Simulation summary

monoclinic Mg4SnSiO8 in C2/m, neutral O vacancy (VO) (next to 3 Mg and 1 Si), 28-atom simulation cell
functional: PBEsol
computed widest gap near the Fermi level: 1.504 eV
computed gap between filled and empty levels: 0.823 eV

orthorhombic AlTaO4 (010)/monoclinic BiVO4 (11-1) interface
functional: r2SCAN+rVV10 with HSE06 band edges
valence offset (film less substrate): -0.509 eV
conduction offset (film less substrate): 1.34 eV